Calculated properties

According to r2SCAN meta-GGA, TiSiO4 [Pnc2] has a lowest optical phonon at the zone centre (negative if imaginary) of 177.8 cm⁻¹, a mean lattice thermal conductivity at 300 K of 10.04 W/(m K) and a mean lattice thermal conductivity at 300 K with a single isotope of each element of 10.09 W/(m K).
According to r2SCAN meta-GGA, Rb4H4Te2O10·10H2O [P-1] has an electron mass (along a) of 0.65 m_e, an electron mass (at 13° from [011]) of 1.0 m_e and an electron mass (at 14° from [01−1]) of 1.1 m_e.
According to r2SCAN+rVV10, NaCdSbTe3 [P21/m] has a field gradient Vzz (Sb) of -7.78 ×10²¹ V/m², a field gradient's asymmetry (Sb) of 0.05, a quadrupole coupling size (Sb) of 102 MHz and a highest NQR line (Sb) of 30.6 MHz.
At the r2SCAN meta-GGA level, CoNiCuGa [F-43m] shows a largest spin moment within a sphere of 1.51 μB.
According to HSE06 with spin–orbit coupling, In0.0625Ga0.9375As0.8125P0.1875/Al0.8125Ga0.1875As0.6875P0.3125 on GaAs(001) has an electron barrier from the first layer into the second of 0.021 eV, a hole barrier from the first layer into the second of 0.504 eV, a theoretical first layer's gap of 1.393 eV and a theoretical second layer's gap of 1.918 eV.
According to r2SCAN+U, MgMn2WO6 [P21/c] has a mean Bader basin volume (Mg) of 4.6 Å³, a mean Bader basin volume (Mn) of 10.0 Å³, a mean Bader basin volume (W) of 8.3 Å³ and a mean Bader basin volume (O) of 12.4 Å³.
According to r2SCAN meta-GGA, Sr8Cr3N8 [C2/m] has a net moment of 0.0 μB per atom.
At the r2SCAN meta-GGA level, Cd3MnSe4 [R3m] (remark: not the ground state) shows a lowest optical phonon at the zone centre (negative if imaginary) of 27.80 cm⁻¹.
According to r2SCAN meta-GGA, AgTi6V3NS17 [Cm] has a volume of 20 Å³ per atom.
According to PBEsol+DMFT, FeCoNi(001) [Pnma] (slab thickness = 7.4 Å) has a largest lasting moment of a d shell in the paramagnet of 2.718 μB and a largest instantaneous moment of a d shell of 2.867 μB.
According to r2SCAN+U, InPuBr4 [C2/c] has a sizes of spin moments (with spin-orbit coupling, Pu) of 4.64 μB and a net spin moment (with spin-orbit coupling) of 4.86 μB per formula unit.
According to r2SCAN meta-GGA, SrRu2Ga2B [P4/mmm] has a resistivity times mean free path along worst axis of 18.9 ×10⁻¹⁶ Ω m².